## rhombohedral BaGa2Sb2O7 (R32)
MPB, on r²SCAN with the gap of HSE06 results
lower wavelength bound of a waveguide's anomalous-dispersion regime: 790 nm

## orthorhombic CdBe2Te3 (Cmc21)
MPB, on r²SCAN+rVV10 with the gap of HSE06 results
lower wavelength bound of a waveguide's anomalous-dispersion regime: 683 nm